Calculated properties

At the r2SCAN+U and HSE06 level, aeschynite-type YCrWO6 shows a largest longitudinal e of 0.37 C/m², a largest longitudinal d of 2.4 pC/N, a largest shear d of 4.8 pC/N, a size of hydrostatic d of 0.2 pC/N, a largest longitudinal g of 16.3 mV m/N and a largest thickness coupling k2 of 0.3 %.